Simulation summary

PBEsol gives Li2GaAlO4 (C2/m) a cell volume V of 134.7 Å³ and a number of formula units Z of 2.
PBE predicts that trigonal GaInP2 (P3m1) has a cell volume V of 94.44 Å³ and a number of formula units Z of 1.
r2SCAN predicts that tetragonal Ce3Si6N11 (P4bm) has a cell volume V of 498.4 Å³ and a number of atoms in the cell of 40.
r2SCAN+U gives monoclinic ZnCu3F8 (Cm) a cell volume V of 319.2 Å³ and a number of atoms in the cell of 24.
LDA gives A15 Mo3Ge (Pm-3n) a cell volume V of 116.8 Å³ and a number of formula units Z of 2.
PBE gives tetragonal RhLa2 (I4/mcm) a cell volume V (Z = 4) of 339.8 Å³ and a volume per atom of 28.32 Å³.
HSE12 gives cubic Zn4WTi (F-43m) a cell volume V (24 atoms) of 339.8 Å³.
HSE06 gives TiSn2 (Fddd) a cell volume V of 1065 Å³, a number of formula units Z of 16 and a volume per atom of 22.19 Å³.
PET-MAD-S 1.6 (machine-learned potential) predicts that tetragonal Ga2Ag2La (I4/mmm) has a cell volume V (Z = 2) of 207.2 Å³ and a volume per atom of 20.72 Å³.
HSE06+D3 gives cubic MgPo (F-43m) a cell volume V of 278.8 Å³, a number of formula units Z of 4 and a volume per atom of 34.85 Å³.
HSE06 gives orthorhombic MoTi2Nb3 (Amm2) a cell volume V of 205.5 Å³ and a number of atoms in the cell of 12.
r2SCAN gives orthorhombic PbIr2Ge (Pmc21) a cell volume V of 149.7 Å³ and a number of formula units Z of 2.
PET-OMat-S (machine-learned potential) predicts that YIrH6 (R-3m) has a cell volume V (hexagonal axes) of 202.5 Å³ and a number of atoms in the cell of 24.
r2SCAN gives Mg7Au2 (P-3m1) a cell volume V (Z = 1) of 178.8 Å³.
r2SCAN+D3(BJ) predicts that trigonal Al3B5N8 (P3m1) has a cell volume V (Z = 1) of 160.9 Å³.
r2SCAN+rVV10 predicts that cubic OsNbSb (F-43m) has a cell volume V of 236.4 Å³, a number of atoms in the cell of 12 and a volume per atom of 19.70 Å³.
HISS+SOC gives tetragonal Ru2LaSi2N (I4/mmm) a cell volume V of 188.0 Å³ and a number of atoms in the cell of 12.
AM05 predicts that Zn3Sn (I4/mmm) has a cell volume V of 134.0 Å³ and a number of atoms in the cell of 8.
r2SCAN predicts that tetragonal YSi2B2 (I4/mmm) has a cell volume V (Z = 2) of 132.3 Å³.
PBEsol predicts that hexagonal Sn2Pt4YCa (P-6m2) has a cell volume V of 158.8 Å³ and a number of atoms in the cell of 8.
PBEsol gives Cu2Co2Al7 (C2/m) a cell volume V of 293.1 Å³ and a number of formula units Z of 2.
r2SCAN+rVV10 gives ZrH2I6 (C2/c) a cell volume V of 1267 Å³, a number of atoms in the cell of 36 and a volume per atom of 35.20 Å³.
r2SCAN predicts that cubic ZnNiMg2 (Fm-3m) has a cell volume V (Z = 4) of 244.1 Å³ and a volume per atom of 15.26 Å³.
LDA gives Nb5MoN6 (P-6m2) a cell volume V (12 atoms) of 122.2 Å³ and a volume per atom of 10.18 Å³.